Computed values

Compound & Space group & System & measured & Theory & Remark & Formation energy [eV/atom] \\
\hline
chromium heminitride (Cr$_2$N) & Pbcn & - & Cr2N (hexagonal, P-31m): formation enthalpy = -25.2 kcal/mol & DFT-r2SCAN & - & -0.4 \\
CuNi$_2$Sc$_3$ & P$\bar{3}$m1 & - & - & DFT-r2SCAN & - & -0.4 \\
Mo2WN & P63/mmc & - & - & SevenNet-0 (machine-learned potential) & - & -0.2 \\
BiCsGeS$_4$ & P2$_1$/c & - & - & HSE06+D3 & - & -0.8 \\
TlCu2IBr2 & P21/m & - & - & r2SCAN+rVV10 & - & -0.5 \\
scheelite-type strontium molybdate(VI) & I4$_1$/a & - & formation enthalpy = -370 kcal/mol, or -2.67 eV/atom (298 K) & BLYP & - & -2.7 \\
PdGeAs2 & Pbcn & no spin & - & r2SCAN+rVV10 & - & -0.2 \\
Bi$_3$SnAu$_3$ & R$\bar{3}$ & - & - & r2SCAN+rVV10 & - & 0.1 \\
Sn$_3$Zn$_3$Cu$_6$Se$_4$S$_8$ & Cm & - & - & DFT-HSE06 & - & -0.6 \\
Hg$_6$Cs$_2$S$_7$ & P4$_2$nm & - & - & DFT-r2SCAN & - & -0.5 \\
FeCoPtAu5 & Pmm2 & - & - & TM & doubtful: it includes the strain energy of another functional's geometry & 0.1 \\
Hg$_6$S$_2$SeTe$_3$ & C2/m & - & - & DFT-PBEsol & - & -0.1 \\